Simulation summary

compound, symmetry, functional, result
TaFe4In, F-43m, r2SCAN meta-GGA, hull distance 36 meV/atom; atomization energy per atom 4.84 eV per atom; DOS at EF 0.38 per eV per atom; Sommerfeld parameter γ from the bare DOS at EF 5.40 mJ/(mol K²); ρ 10.42 g/cc; DFT+SOC formation energy -0.008 eV per atom
Y5As4P, I4/m, r2SCAN meta-GGA, hull distance 3 meV/atom; atomization energy per atom 5.37 eV per atom; DOS at EF 0.08 per eV per atom; Sommerfeld parameter γ from the bare DOS at EF 1.8 mJ/(mol K²); ρ 5.29 g/cc
Ag12Zn3Ga, P4/mmm, r2SCAN meta-GGA, hull distance 24 meV/atom; atomization energy per atom 2.61 eV per atom; DOS at EF 0.27 per eV per atom; Sommerfeld parameter γ from the bare DOS at EF 10.2 mJ/(mol K²); ρ 9.76 g/cc
Zr2NiSi, Amm2, r2SCAN meta-GGA, hull distance 57 meV/atom; atomization energy per atom 5.89 eV per atom; DOS at EF 1.00 per eV per atom; Sommerfeld parameter γ from the bare DOS at EF 9.40 mJ/(mol K²); ρ 6.40 g/cc
Sr2Ag3In4Al, P-4m2, r2SCAN meta-GGA, hull distance 53 meV/atom; atomization energy per atom 2.88 eV per atom; DOS at EF 0.42 per eV per atom; Sommerfeld parameter γ from the bare DOS at EF 9.9 mJ/(mol K²); ρ 6.49 g/cc
K2MgV3F12, C2/m, r2SCAN+U, hull distance 26 meV/atom; DOS at EF 0.26 per eV per atom; Sommerfeld parameter γ from the bare DOS at EF 11.2 mJ/(mol K²); ρ 2.86 g/cc
Ir4InBi12, Im-3, r2SCAN+rVV10, hull distance 15 meV/atom; atomization energy per atom 3.79 eV per atom; DOS at EF 0.32 per eV per atom; Sommerfeld parameter γ from the bare DOS at EF 12.9 mJ/(mol K²); ρ 12.23 g/cc; DFT+SOC formation energy 0.018 eV per atom
Y3Sc2Mg3, Immm, r2SCAN meta-GGA, hull distance 36 meV/atom; atomization energy per atom 3.24 eV per atom; DOS at EF 1.13 per eV per atom; Sommerfeld parameter γ from the bare DOS at EF 21.36 mJ/(mol K²); ρ 3.29 g/cc